Simulation summary

With GGA-PBE, we obtain for Ni8Ga (I4/mmm) a density of 8.93 g/cm³, an energy above the convex hull of competing phases of 15 meV/atom, an atomisation energy per atom of 4.63 eV atom⁻¹ and a D(E_F) of 1.29 per eV per atom.